Simulation summary

r2SCAN meta-GGA predicts that CuNbO$_3$ (#2) has a formation energy from the elements of -2.10 eV/atom. HSE06+D3(BJ) gives C$_6$H$_9$InF$_3$NO (#14) a calculated band gap of 4.98 eV. r2SCAN+rVV10 gives Cl$_6$CsYZn (#149) a CBM effective mass of 1.00 m_e. r2SCAN meta-GGA gives Cr$_2$Ir$_9$Mn (#2) a magnetic moment per atom of 0.00 Bohr magnetons per atom. mBJ predicts that AlAuSe$_4$Sn (#82) has a CBM effective mass of 0.25 m_e. r2SCAN meta-GGA gives LaAuZn2 (F-43m) a La 5d PDOS at E$_F$ (states/eV/La atom) of 0.85, a La 4f PDOS at E$_F$ (states/eV/La atom) of 0.087, an Au 5d PDOS at E$_F$ (states/eV/Au atom) of 0.057 and a Zn 3d PDOS at E$_F$ (states/eV/Zn atom) of 0.006. r2SCAN meta-GGA predicts that Al$_3$Co (#194) (remark: metallic, and in good metals electrons carry most of the heat) has a B/G ratio of 1.75, a longitudinal sound velocity of 7.65 km s⁻¹, a shear wave velocity of 4.36 km s⁻¹, a Debye-averaged speed of sound of 4.85 km s⁻¹, a T$_{Debye}$ of 602 K and a minimum lattice thermal conductivity of 1.6 W m-1 K-1. r2SCAN meta-GGA gives Na$_2$O$_3$S (#147) a stiffness coefficient c$_{11}$ of 102 GPa, a stiffness coefficient c$_{12}$ of 37.7 GPa, a stiffness coefficient c$_{13}$ of 24.4 GPa, a stiffness coefficient c$_{33}$ of 62.6 GPa, a stiffness coefficient c$_{44}$ of 15.5 GPa and a stiffness coefficient c$_{14}$ of 2.2 GPa. G₀W₀@r2SCAN predicts that Ba4Hf3TaO12 (Im-3m) has a G0W0/r2SCAN relative band narrowing at E$_F$ of 4 %, an occupied band width W$_{occ}$ (G0W0 starting from r²SCAN) of 0.45 eV and a quasiparticle residue Z$_F$ at the Fermi surface in G₀W₀ starting from r2SCAN of 0.60. r2SCAN+rVV10 gives TaW4Cr4 (I4/mmm) (at 6 GPa) an average volume per atom of 13.8 Å³ per atom. r2SCAN meta-GGA predicts that Co$_2$IrPt$_2$Rh$_2$ (#12) has a principal EFG component V$_{zz}$ at the Co site of 3.02 ×10²¹ V/m², an asymmetry parameter of the electric field gradient at Co of 0.82, a size of the Co NMR quadrupolar coupling C$_Q$ of 30.7 MHz, a highest Co NQR frequency of 6.11 MHz and a principal EFG component V$_{zz}$ at the Rh site of -0.51 ×10²¹ V/m². r2SCAN+U+rVV10 predicts that HgMnBr4 (R-3m) has a hole effective mass in the ab plane of 1.7 m_e and an effective mass of holes in the c direction of 11 m_e. HSE06 + SOC predicts that KPt$_2$Se$_3$ (#166) has a Seebeck coefficient at zero doping and 900 K with 1/τ(E) ∝ DOS(E) of -781 μV K⁻¹. r2SCAN meta-GGA predicts that Bi$_4$Hf$_3$Ni$_3$ (#220) has a B/G ratio of 2.08, a longitudinal sound velocity of 3.87 km s⁻¹, a shear wave velocity of 2.10 km s⁻¹, a Debye-averaged speed of sound of 2.34 km s⁻¹, a T$_{Debye}$ of 257 K and a minimum lattice thermal conductivity of 0.61 W m-1 K-1. r2SCAN+rVV10 shifted to the HSE06 gap gives MgNa$_2$Te$_4$Zr (#10) a calculated energy difference ΔE (absorption onset minus band gap) of 0.03 eV, a direct absorption onset at α = 10 μm⁻¹ of 1.88 eV, a linear absorption coefficient (direct transitions, 589 nm) of 28 per μm and an ideal solar cell efficiency for a 0.5 μm thick absorber with direct absorption only of 20.8 %. r2SCAN meta-GGA predicts that Ag$_5$AsS$_5$ (#12) has a rigidity modulus of 20.5 GPa, a modulus of elasticity in tension of 55.1 GPa, a Poisson's ratio ν of 0.34, a ρ$_{calc}$ of 6.07 g/cm^3, a bulk modulus of elasticity of 55.1 GPa and a universal anisotropy index A^U of 1.6. r2SCAN+rVV10 predicts that F$\bar{4}$3m ZnSe (111)A covered by R$\bar{3}$m Bi$_2$Se$_3$ (0001) has a work of separation (WoS) of 0.37 J/m^2, a closest atomic contact across the interface of 2.87 Å and a potential step due to the interface dipole of -0.47 eV. PET-OMAD-S (machine-learned potential) gives BeCd$_2$Te$_4$Zn (#160) (+3% biaxial strain in the (0001) plane) a minimum optical phonon frequency ω$_{min}$ at the Γ point (imaginary modes negative) of 28.00 cm⁻¹. r2SCAN+U predicts that AtCuHO$_4$ (#62) has a principal EFG component V$_{zz}$ at the Cu site of -16.6 ×10²¹ V/m², an asymmetry parameter of the electric field gradient at Cu of 0.12, a size of the Cu NMR quadrupolar coupling C$_Q$ of 88.2 MHz, a highest Cu NQR frequency of 44.2 MHz, a principal EFG component V$_{zz}$ at the At site of -77.4 ×10²¹ V/m² and an asymmetry parameter of the electric field gradient at At of 0.29. MACE-MPA-0 (machine-learned potential) gives F$_6$MoV (#148) (+0.75% uniaxial strain along [11-20]) a minimum optical phonon frequency ω$_{min}$ at the Γ point (imaginary modes negative) of 110.1 cm⁻¹. r2SCAN meta-GGA gives B$_4$IrY (#139) a Drude plasma frequency of 2.16 eV, an rms Fermi velocity ⟨v_F²⟩^(1/2) of 3.69 ×10⁵ m/s, a resistivity–mean free path product (ρλ) of 41.6 ×10⁻¹⁶ Ω m², a lowest free-carrier plasma energy of 2.14 eV, a ħω_p (max) of 2.17 eV and a figure of merit ρλ along the optimal transport axis of 40.6 ×10⁻¹⁶ Ω m². r2SCAN meta-GGA predicts that Cs3MnH6 (Fm-3m) has a bare intraband plasma frequency ħω_p of 1.79 eV, a lowest volume plasmon energy E$_p$ of 1.20 eV, an optical transparency window width ΔE above the plasmon of 2.35 eV, a total solar absorptance of an opaque surface of 77 %, a luminous transmittance of a 10 nm thick film of 95 % and a mean imaginary part of the interband dielectric function from 800 to 2500 nm of 1.6. DFT (PBEsol) gives BiF$_2$O$_6$S$_2$Sb (#6) a mean Sb–neighbor distance (7 nearest neighbors) of 2.395 Å. r2SCAN meta-GGA gives a defect pair of La replacing Hf and Ta replacing Hf ($\mathrm{La_{Hf}}$–$\mathrm{Ta_{Hf}}$) in HfO$_4$Zr (#7) (an ordered alloy) (remark: some electrons of La_Hf–Ta_Hf(-4) may be the host's own; some electrons of Ta_Hf(-3) may be the host's own) an E$_b$ for $\mathrm{La_{Hf}}$ (q = -1) + $\mathrm{Ta_{Hf}}$ (q = -3) -> ($\mathrm{La_{Hf}}$–$\mathrm{Ta_{Hf}}$) (q = -4) (positive means attraction) of -0.12 eV. r2SCAN+rVV10 gives P4$_2$/mnm SnO$_2$ (110) covered by P$\bar{3}$m1 MgBr$_2$ (0001), lattice match 3 a work of separation (WoS) of 0.254 J/m^2, a closest atomic contact across the interface of 3.11 Å and a potential step due to the interface dipole of -0.115 eV. r2SCAN+rVV10 predicts that C$_2$H$_5$CuINS (#159) has a formation energy from the elements of -0.21 eV/atom. r2SCAN meta-GGA gives NbPtTa$_6$ (#38) (remark: metallic, and in good metals electrons carry most of the heat) a B/G ratio of 3.74, a longitudinal sound velocity of 4.20 km s⁻¹, a shear wave velocity of 1.86 km s⁻¹, a Debye-averaged speed of sound of 2.10 km s⁻¹, a T$_{Debye}$ of 241 K and a minimum lattice thermal conductivity of 0.66 W m-1 K-1. r2SCAN meta-GGA gives Cd$_4$Li$_5$ (#164) an average volume per atom of 18.4 Å³ per atom. r2SCAN+rVV10 predicts that C$_{10}$H$_8$O$_6$Zn (#15) has a distance between the nearest hydrogen and carbon atoms of 1.08 Å, a distance between the nearest carbon and oxygen atoms of 1.26 Å, a NN C–C separation of 1.39 Å and a distance between the nearest zinc and oxygen atoms of 1.95 Å. G₀W₀@r2SCAN predicts that Co$_5$Ga (#189) has a G0W0 electron lifetime at 2 eV of 2.5 fs, an inelastic mean free path of electrons at 2 eV from one-shot GW of 1.95 nm, an inelastic mean free path of electrons at 5 eV from one-shot GW of 1.1 nm, a quasihole lifetime at 2 eV from one-shot GW of 4.3 fs and a hole λ$_{inel}$ (2 eV, G₀W₀) of 0.6 nm. r2SCAN meta-GGA gives AlCdCuTe$_3$ (#8) an average volume per atom of 29.8 Å³ per atom. HSE06 hybrid DFT gives a P-on-Ga antisite ($\mathrm{P_{Ga}}$) in AlGa$_3$P$_4$ (#215) an emission FWHM at 300 K for hole capture in charge state +1 of 0.31 eV.